First-principles data

## sodium chloride (100) (Fm-3m) on copper niobium selenide (110) (P-43m), fit 3
r2SCAN+rVV10 results
work of separation: 0.380 J/m^2
minimum distance across the interface d_min: 2.27 angstrom
interface dipole barrier: -1.33 eV

## gadolinium stannate (110) (Fd-3m) on calcium fluoride (110) (Fm-3m)
r2SCAN+rVV10 results
work of separation: 1.13 J/m^2
minimum distance across the interface d_min: 2.18 angstrom
interface dipole barrier: 0.68 eV

## Pm-3m ScAl3(110) on I-42d AgAlTe2(101)
r2SCAN+rVV10 results
remark: this method failed a lab check: work of separation
work of separation: 1.33 J/m^2

## calcium orthostannate (101) (Pbam) on silver metagermanate (001) (P212121)
r2SCAN+rVV10 results
work of separation: 1.47 J/m^2
minimum distance across the interface d_min: 2.15 angstrom
interface dipole barrier: -1.75 eV

## strontium selenide (100) (Fm-3m) on zinc sulfide (100) (F-43m)
r2SCAN+rVV10 results
work of separation: 0.606 J/m^2
minimum distance across the interface d_min: 2.44 angstrom
interface dipole barrier: -1.27 eV

## iridium (110) (Fm-3m) on bismuth oxide (10-1) (P21/c)
r2SCAN+rVV10 results
remark: this method failed a lab check: work of separation
work of separation: 1.26 J/m^2

## Ba2ZnN2 (101) (I4/mmm) on tin dioxide (110) (P42/mnm)
r2SCAN+rVV10 results
work of separation: 1.09 J/m^2
minimum distance across the interface d_min: 2.51 angstrom
interface dipole barrier: -4.24 eV

## zinc telluride (110) (F-43m) on copper aluminum diselenide (101) (I-42d)
r2SCAN+rVV10 results
work of separation: 0.49 J/m^2
minimum distance across the interface d_min: 2.45 angstrom
interface dipole barrier: -0.15 eV